| Compound | Space group | Case | Method | Remark | Result |
|---|---|---|---|---|---|
| c-BN | - | O–S defect pair (ON–SN) | PBE0 | - | binding energy Eb (positive = bound) for O(N)• + S(N)• ⇌ (O(N)–S(N))•• -0.77 eV; binding energy Eb (positive = bound) for O(N)′ + S(N)• ⇌ (O(N)–S(N))× 1.41 eV |
| monoclinic HfO2 | P21/c | C–Zr defect pair (CO–ZrHf) | r2SCAN | - | binding energy Eb (positive = bound) for C(O)•••• + Zr(Hf)× ⇌ (C(O)–Zr(Hf))•••• 0.03 eV; binding energy Eb (positive = bound) for C(O)••• + Zr(Hf)× ⇌ (C(O)–Zr(Hf))••• 0.05 eV; binding energy Eb (positive = bound) for C(O)• + Zr(Hf)× ⇌ (C(O)–Zr(Hf))• 0.11 eV; binding energy Eb (positive = bound) for C(O)′′ + Zr(Hf)× ⇌ (C(O)–Zr(Hf))′′ 0.11 eV |
| diamond cubic Si | Fd-3m | P–O defect pair (P(Si)–O(i)) | r2SCAN | - | binding energy Eb (positive = bound) for P(Si)• + O(i)× ⇌ (P(Si)–O(i))• 0.23 eV |
| monoclinic ZrO2 | - | Ca–Nb defect pair (CaZr–NbZr) | r2SCAN | - | binding energy Eb (positive = bound) for Ca(Zr)′′ + Nb(Zr)• ⇌ (Ca(Zr)–Nb(Zr))′ 0.54 eV; binding energy Eb (positive = bound) for Ca(Zr)′′ + Nb(Zr)× ⇌ (Ca(Zr)–Nb(Zr))′′ 0.14 eV; binding energy Eb (positive = bound) for Ca(Zr)′′ + Nb(Zr)′ ⇌ (Ca(Zr)–Nb(Zr))′′′ -0.25 eV |
| α-quartz SiO2 | P3221 | Hf on Si's site next to interstitial K | PBE0 | - | binding energy Eb (positive = bound) for Hf(Si)× + K(i)• ⇌ (Hf(Si)–K(i))• 0.27 eV |
| HfSiO4 | I41/amd | B on Si's site next to Ti on Hf's site | HSE06 | the host may rearrange around B_Si–Ti_Hf(+1) | binding energy Eb (positive = bound) for B(Si)• + Ti(Hf)× ⇌ (B(Si)–Ti(Hf))• 0.32 eV |